Calculated properties

Q: What does r2SCAN give for ordered VW₁.₅Mo₀.₅ (#12)?
A: The imaginary part of the dielectric constant due to interband transitions at 3 eV is 22 and the imaginary part of the dielectric constant due to interband transitions at 5 eV is 20.

Q: What does r2SCAN give for YSn3 (Cmcm)?
A: The imaginary part of the dielectric constant due to interband transitions at 3 eV is 15 and the imaginary part of the dielectric constant due to interband transitions at 5 eV is 6.9.

Task: estimate the r2SCAN result for Mo1 Rh1 V2 (#63).
Answer: imaginary part of the dielectric constant due to interband transitions at 3 eV 27 and imaginary part of the dielectric constant due to interband transitions at 5 eV 12

Task: estimate the r2SCAN result for Al2 Ba3 Cu4 (#12).
Answer: imaginary part of the dielectric constant due to interband transitions at 0.5 eV 66, imaginary part of the dielectric constant due to interband transitions at 0.75 eV 40, imaginary part of the dielectric constant due to interband transitions at 1 eV 30, imaginary part of the dielectric constant due to interband transitions at 1.25 eV 24, imaginary part of the dielectric constant due to interband transitions at 1.5 eV 18 and imaginary part of the dielectric constant due to interband transitions at 2 eV 12

Q: What does r2SCAN give for Al5 Hf2 Pd2 Ti1 (#127)?
A: The imaginary part of the dielectric constant due to interband transitions at 3 eV is 14 and the imaginary part of the dielectric constant due to interband transitions at 5 eV is 11.

Task: estimate the r2SCAN result for Ba3Pd2Pt7 (R-3m).
Answer: imaginary part of the dielectric constant due to interband transitions at 0.5 eV 58, imaginary part of the dielectric constant due to interband transitions at 0.75 eV 37, imaginary part of the dielectric constant due to interband transitions at 1 eV 27, imaginary part of the dielectric constant due to interband transitions at 1.25 eV 34, imaginary part of the dielectric constant due to interband transitions at 1.5 eV 23 and imaginary part of the dielectric constant due to interband transitions at 2 eV 26

Task: estimate the r2SCAN result for Ta2VMn3 (P4/mmm).
Answer: imaginary part of the dielectric constant due to interband transitions at 0.5 eV 3.9, imaginary part of the dielectric constant due to interband transitions at 0.75 eV 8.7, imaginary part of the dielectric constant due to interband transitions at 1 eV 17, imaginary part of the dielectric constant due to interband transitions at 1.25 eV 28, imaginary part of the dielectric constant due to interband transitions at 1.5 eV 37 and imaginary part of the dielectric constant due to interband transitions at 2 eV 44

Q: What does r2SCAN give for S3 Sc2 Sr1 (#164)?
A: The imaginary part of the dielectric constant due to interband transitions at 3 eV is 0.68 and the imaginary part of the dielectric constant due to interband transitions at 5 eV is 6.3.

Q: What does r2SCAN give for Al8 Hf1 Ni4 (#139)?
A: The imaginary part of the dielectric constant due to interband transitions at 0.5 eV is 77, the imaginary part of the dielectric constant due to interband transitions at 0.75 eV is 48, the imaginary part of the dielectric constant due to interband transitions at 1 eV is 38, the imaginary part of the dielectric constant due to interband transitions at 1.25 eV is 29, the imaginary part of the dielectric constant due to interband transitions at 1.5 eV is 25 and the imaginary part of the dielectric constant due to interband transitions at 2 eV is 19.

Task: estimate the r2SCAN result for Ba1 Ga2 Zn3 (#12).
Answer: imaginary part of the dielectric constant due to interband transitions at 3 eV 18 and imaginary part of the dielectric constant due to interband transitions at 5 eV 4.3

Task: estimate the r2SCAN result for Cu1 Pd1 Pt4 (#123).
Answer: imaginary part of the dielectric constant due to interband transitions at 3 eV 11 and imaginary part of the dielectric constant due to interband transitions at 5 eV 4.7

Q: What does r2SCAN give for TaNbRuPt (Pmmm)?
A: The imaginary part of the dielectric constant due to interband transitions at 3 eV is 21 and the imaginary part of the dielectric constant due to interband transitions at 5 eV is 12.

Q: What does r2SCAN give for BaNiCuAs2 (I-4m2)?
A: The imaginary part of the dielectric constant due to interband transitions at 0.5 eV is 46, the imaginary part of the dielectric constant due to interband transitions at 0.75 eV is 36, the imaginary part of the dielectric constant due to interband transitions at 1 eV is 16, the imaginary part of the dielectric constant due to interband transitions at 1.25 eV is 9.8, the imaginary part of the dielectric constant due to interband transitions at 1.5 eV is 5.4 and the imaginary part of the dielectric constant due to interband transitions at 2 eV is 6.4.

Q: What does r2SCAN give for CrMnGaC (R3m)?
A: The imaginary part of the dielectric constant due to interband transitions at 0.5 eV is 44, the imaginary part of the dielectric constant due to interband transitions at 0.75 eV is 43, the imaginary part of the dielectric constant due to interband transitions at 1 eV is 34, the imaginary part of the dielectric constant due to interband transitions at 1.25 eV is 26, the imaginary part of the dielectric constant due to interband transitions at 1.5 eV is 20 and the imaginary part of the dielectric constant due to interband transitions at 2 eV is 33.

Task: estimate the r2SCAN result for Al1 Mo1 Nb14 (#123).
Answer: imaginary part of the dielectric constant due to interband transitions at 3 eV 18 and imaginary part of the dielectric constant due to interband transitions at 5 eV 17

Task: estimate the r2SCAN result for Pd14 Ta1 Zr1 (#123).
Answer: imaginary part of the dielectric constant due to interband transitions at 3 eV 18 and imaginary part of the dielectric constant due to interband transitions at 5 eV 6.3

Task: estimate the r2SCAN result for ScHf3Zr2N6 (C2/m).
Answer: imaginary part of the dielectric constant due to interband transitions at 0.5 eV 107, imaginary part of the dielectric constant due to interband transitions at 0.75 eV 72, imaginary part of the dielectric constant due to interband transitions at 1 eV 28, imaginary part of the dielectric constant due to interband transitions at 1.25 eV 12, imaginary part of the dielectric constant due to interband transitions at 1.5 eV 6.0 and imaginary part of the dielectric constant due to interband transitions at 2 eV 2.2

Task: estimate the r2SCAN result for Y4SbPS2 (P2/m).
Answer: imaginary part of the dielectric constant due to interband transitions at 3 eV 6.8 and imaginary part of the dielectric constant due to interband transitions at 5 eV 7.0

Q: What does r2SCAN give for SrPtCu2 (Pmmn)?
A: The imaginary part of the dielectric constant due to interband transitions at 3 eV is 7.8 and the imaginary part of the dielectric constant due to interband transitions at 5 eV is 4.2.

Task: estimate the r2SCAN result for BaMgPt2Sn (I-4m2).
Answer: imaginary part of the dielectric constant due to interband transitions at 0.5 eV 61, imaginary part of the dielectric constant due to interband transitions at 0.75 eV 41, imaginary part of the dielectric constant due to interband transitions at 1 eV 23, imaginary part of the dielectric constant due to interband transitions at 1.25 eV 25, imaginary part of the dielectric constant due to interband transitions at 1.5 eV 19 and imaginary part of the dielectric constant due to interband transitions at 2 eV 9.9

Q: What does r2SCAN give for Co2Ni2Ga (R-3m)?
A: The imaginary part of the dielectric constant due to interband transitions at 3 eV is 12 and the imaginary part of the dielectric constant due to interband transitions at 5 eV is 7.1.

Task: estimate the r2SCAN result for Ca1 Ga1 In2 (#123).
Answer: imaginary part of the dielectric constant due to interband transitions at 3 eV 4.9 and imaginary part of the dielectric constant due to interband transitions at 5 eV 4.3

Q: What does r2SCAN give for Cd1 Ge2 La1 Mg1 (#119)?
A: The imaginary part of the dielectric constant due to interband transitions at 3 eV is 15 and the imaginary part of the dielectric constant due to interband transitions at 5 eV is 9.3.

Q: What does r2SCAN give for CaPtInGa (Cmc21)?
A: The imaginary part of the dielectric constant due to interband transitions at 3 eV is 12 and the imaginary part of the dielectric constant due to interband transitions at 5 eV is 5.0.

Q: What does r2SCAN give for Al1 Mg2 Pt4 Y1 (#166)?
A: The imaginary part of the dielectric constant due to interband transitions at 0.5 eV is 69, the imaginary part of the dielectric constant due to interband transitions at 0.75 eV is 69, the imaginary part of the dielectric constant due to interband transitions at 1 eV is 45, the imaginary part of the dielectric constant due to interband transitions at 1.25 eV is 31, the imaginary part of the dielectric constant due to interband transitions at 1.5 eV is 26 and the imaginary part of the dielectric constant due to interband transitions at 2 eV is 13.

Task: estimate the r2SCAN result for Pd2 Sc7 Se2 (#44).
Answer: imaginary part of the dielectric constant due to interband transitions at 3 eV 7.8 and imaginary part of the dielectric constant due to interband transitions at 5 eV 6.9

Q: What does r2SCAN give for Ca1 Rh5 Sc4 (#123)?
A: The imaginary part of the dielectric constant due to interband transitions at 3 eV is 6.0 and the imaginary part of the dielectric constant due to interband transitions at 5 eV is 12.

Q: What does r2SCAN+rVV10 give for TaWS4 (Cmm2)?
A: The imaginary part of the dielectric constant due to interband transitions at 0.5 eV is 26, the imaginary part of the dielectric constant due to interband transitions at 0.75 eV is 10, the imaginary part of the dielectric constant due to interband transitions at 1 eV is 3.5, the imaginary part of the dielectric constant due to interband transitions at 1.25 eV is 0.93, the imaginary part of the dielectric constant due to interband transitions at 1.5 eV is 0.55 and the imaginary part of the dielectric constant due to interband transitions at 2 eV is 0.41.

Task: estimate the r2SCAN result for In2 Ni4 Sc1 Zr1 (#187).
Answer: imaginary part of the dielectric constant due to interband transitions at 0.5 eV 45, imaginary part of the dielectric constant due to interband transitions at 0.75 eV 32, imaginary part of the dielectric constant due to interband transitions at 1 eV 30, imaginary part of the dielectric constant due to interband transitions at 1.25 eV 24, imaginary part of the dielectric constant due to interband transitions at 1.5 eV 17 and imaginary part of the dielectric constant due to interband transitions at 2 eV 11

Q: What does r2SCAN give for B2 N3 Ni2 Sc3 (#139)?
A: The imaginary part of the dielectric constant due to interband transitions at 0.5 eV is 21, the imaginary part of the dielectric constant due to interband transitions at 0.75 eV is 14, the imaginary part of the dielectric constant due to interband transitions at 1 eV is 9.9, the imaginary part of the dielectric constant due to interband transitions at 1.25 eV is 9.3, the imaginary part of the dielectric constant due to interband transitions at 1.5 eV is 7.0 and the imaginary part of the dielectric constant due to interband transitions at 2 eV is 4.9.

Task: estimate the r2SCAN result for Ag1 Ca1 Sr1 Zn1 (#216).
Answer: imaginary part of the dielectric constant due to interband transitions at 0.5 eV 57, imaginary part of the dielectric constant due to interband transitions at 0.75 eV 13, imaginary part of the dielectric constant due to interband transitions at 1 eV 6.0, imaginary part of the dielectric constant due to interband transitions at 1.25 eV 4.2, imaginary part of the dielectric constant due to interband transitions at 1.5 eV 3.6 and imaginary part of the dielectric constant due to interband transitions at 2 eV 4.0

Task: estimate the r2SCAN result for Al7 Ga6 (#12).
Answer: imaginary part of the dielectric constant due to interband transitions at 3 eV 6.4 and imaginary part of the dielectric constant due to interband transitions at 5 eV 1.4